DFT results

## orthorhombic Ta3I7(001) with a trigonal nickel ditelluride (0001) overlayer
r2SCAN+rVV10 with HSE06 band edges results
remark: this method failed a lab check: a barrier's change between two metals on one substrate
n-type Schottky barrier: 0.35 eV
p-type Schottky barrier: 0.89 eV

## amorphous Zn0.9Hf0.1O0.67N0.29 on GaN
r2SCAN with hybrid band edges results
remark: a learned potential made the glass; this method failed a lab check: barrier for electrons
conduction band offset (Zn0.9Hf0.1O0.67N0.29 relative to GaN): -0.664 eV

## ML phosphorene on a bismuth(0001) electrode
r2SCAN+rVV10 with HSE06 band edges results
remark: this method failed a lab check: a barrier's change between two contacts, against spectra
n-type Schottky barrier: 0.501 eV
p-type Schottky barrier: 1.02 eV

## orthorhombic Ag2BaSnSe4(010) with a cubic palladium(111) overlayer
r2SCAN+rVV10 with HSE06 band edges results
remark: this method failed a lab check: a barrier's change between two metals on one substrate
n-type Schottky barrier: 0.906 eV
p-type Schottky barrier: -0.0329 eV

## a-Ga0.9Al0.1O1.5 deposited on gallium nitride
r2SCAN with hybrid band edges results
remark: a learned potential made the glass; this method failed a lab check: barrier for electrons
conduction band offset (Ga0.9Al0.1O1.5 relative to GaN): 0.705 eV

## interface between rhodium and aluminum phosphide (001)
r2SCAN with HSE06 band edges results
remark: this method failed a lab check: a barrier's change between two contacts on one III–V crystal; this method failed a lab check: a barrier's change between two nitrides or other such compounds on Si or Ge
n-type Schottky barrier: 0.71 eV
p-type Schottky barrier: 1.54 eV

## TiRh3 on SiGe(001)
r2SCAN with HSE06 band edges results
remark: this method failed its lab check
n-type Schottky barrier: 0.77 eV
p-type Schottky barrier: 0.27 eV

## interface between zinc and cadmium selenide (10-10)
r2SCAN with HSE06 band edges results
remark: this method failed a lab check: a barrier's change between two contacts on one III–V crystal; this method failed a lab check: a barrier's change between two nitrides or other such compounds on Si or Ge
n-type Schottky barrier: -0.12 eV
p-type Schottky barrier: 1.53 eV

## a-Nb0.6Ti0.4O2.3 deposited on 4H-SiC
r2SCAN with hybrid band edges results
remark: a learned potential made the glass; this method failed a lab check: barrier for electrons
conduction band offset (Nb0.6Ti0.4O2.3 relative to 4H-SiC): -0.419 eV

## rhombohedral boron(01-12) with an orthorhombic Pd3B(110) overlayer
r2SCAN+rVV10 with HSE06 band edges results
remark: this method failed a lab check: a barrier's change between two metals on one substrate
n-type Schottky barrier: 1.60 eV
p-type Schottky barrier: 0.46 eV

## Fd-3m LaMg2(110) on P21/c La2SiO5(10-1)
r2SCAN+rVV10 with HSE06 band edges results
remark: this method failed a lab check: a barrier's change between two metals on one substrate
n-type Schottky barrier: 1.44 eV
p-type Schottky barrier: 4.81 eV

## orthorhombic RuGa2(001) with a cubic calcium(111) overlayer
r2SCAN+rVV10 with HSE06 band edges results
remark: this method failed a lab check: a barrier's change between two metals on one substrate
n-type Schottky barrier: 0.94 eV
p-type Schottky barrier: -0.35 eV